{"compound": "CoIn", "space_group": "P6/mmm", "method": "DFT-r2SCAN", "remark": "the crystal is unstable", "exothermicity of reaction with solid S [eV per S atom]": 1.45}